Calculated properties

AgCuBa₂N (P4/mmm) was studied in DFT (r2SCAN) (remark: doubtful: two programs disagree under PBEsol), where its average distance from the Cu site to its 2 nearest neighbors equals 1.865 angstrom.